With TM, we obtain for magnesium orthotitanate (C2/m) a cell volume of 163.2 Å³ and a number of atoms in the cell of 14. With GGA-PBEsol, we obtain for gallium antimonide a cell volume (8 atoms) of 228.7 Å³. With GGA-PBEsol, we obtain for cubic potassium niobate a unit cell volume (5 atoms) of 63.33 Å³. With r²SCAN, we obtain for W₅Nb₂ (R-3m) a unit cell volume (hexagonal axes) of 345.4 Å³, a number of formula units Z of 3 and a volume per atom of 16.45 Å³. Calculations on NiRhW₂ (Pmm2) with HISS yield a volume of the conventional unit cell (Z = 1) of 54.54 Å³. With r²SCAN, we obtain for ZrMnSr₂S₅ (Cmc2₁) a unit-cell volume (Z = 4) of 839.9 Å³. With rVV10, we obtain for carbon ditelluride (Pbcn) a unit cell volume (12 atoms) of 404.0 Å³ and a volume per atom of 33.67 Å³. Calculations on NbHfB₄ (Pmmm) with GGA-PBE yield a cell volume V (6 atoms) of 57.64 Å³. Calculations on RuAgNb (P6₃/mmc) with HSE yield a unit-cell volume of 96.19 Å³ and a number of formula units Z of 2. With rev-vdW-DF2, we obtain for tin carbide (P4₂/mnm) a volume of the conventional unit cell of 136.5 Å³, a number of formula units Z of 4 and a volume per atom of 17.06 Å³. Calculations on Rh6Ir2Cu (C2/m) with r²SCAN yield a volume of the unit cell of 245.2 Å³ and a number of atoms in the cell of 18. Calculations on WHfN₂ (Imm2) with PET-OMat-S (machine-learned potential) yield a unit cell volume (16 atoms) of 177.5 Å³ and a volume per atom of 11.10 Å³.